First-principles data

Q: What does r²SCAN+rVV10 give for amorphous antimony-tellurium-selenium (59 at.% Sb, 14 at.% Te and 27 at.% Se) (remark: a learned potential made the glass)?
A: The density is 5.827 g/cm^3, the tensile modulus is 26.640 GPa, the mean number of nearest neighbours is 2.773, the mean bond length is 2.810 angstrom and the energy of formation ΔE_f is -0.035 eV atom⁻¹.

Task: estimate the r²SCAN+rVV10 result for Hf3N (P6_322, #182).
Answer: density 13.25 g/cm^3, E_hull (compound itself excluded from the hull) -20 meV atom⁻¹, energy of cohesion 7.31 eV atom⁻¹ and density of states at the Fermi level 0.24 per eV per atom

Task: estimate the r2SCAN result for NbV3Pd8 (Pmmm).
Answer: density 10.29 g/cm^3, E_hull (compound itself excluded from the hull) 9 meV atom⁻¹, energy of cohesion 4.78 eV atom⁻¹ and density of states at the Fermi level 0.63 per eV per atom

Q: What does r²SCAN+rVV10 give for CdFe2S4 (I-42m, #121)?
A: The density is 3.85 g/cm^3, the E_hull (compound itself excluded from the hull) is 107 meV atom⁻¹ and the energy of cohesion is 3.87 eV atom⁻¹.

Q: What does rev-vdW-DF2 give for KWN2 (P4/nmm, #129)?
A: The density is 6.41 g/cm^3, the E_hull (compound itself excluded from the hull) is 83 meV atom⁻¹ and the density of states at the Fermi level is 0.18 per eV per atom.

Q: What does r2SCAN give for Bi2MgO4 (P4/ncc, #130)?
A: The density is 7.76 g/cm^3, the E_hull (compound itself excluded from the hull) is 132 meV atom⁻¹ and the energy of cohesion is 4.15 eV atom⁻¹.

Q: What does r²SCAN+U give for Ni13Rh2O16 (R-3m, #166)?
A: The density is 6.87 g/cm^3 and the E_hull (compound itself excluded from the hull) is 33 meV atom⁻¹.

Q: What does r2SCAN give for Ni7CuGeSi3 (Pm, #6)?
A: The density is 7.94 g/cm^3, the E_hull (compound itself excluded from the hull) is 39 meV atom⁻¹, the energy of cohesion is 4.93 eV atom⁻¹ and the density of states at the Fermi level is 0.43 per eV per atom.

Task: estimate the r2SCAN result for Mg5VO6 (C2/m, #12).
Answer: density 3.94 g/cm^3, E_hull (compound itself excluded from the hull) 21 meV atom⁻¹ and energy of cohesion 5.36 eV atom⁻¹

Q: What does r²SCAN+rVV10 give for Ag2PdF4 (I4/mmm)?
A: The density is 6.49 g/cm^3, the E_hull (compound itself excluded from the hull) is 45 meV atom⁻¹ and the energy of cohesion is 3.29 eV atom⁻¹.

Q: What does r²SCAN+U+rVV10 give for CsNpVI6 (P312, #149)?
A: The density is 4.50 g/cm^3.

Q: What does r2SCAN give for LaCu5Si (P3, #143) (without spin polarization)?
A: The density is 7.11 g/cm^3, the energy of cohesion is 4.18 eV atom⁻¹ and the density of states at the Fermi level is 0.393 per eV per atom.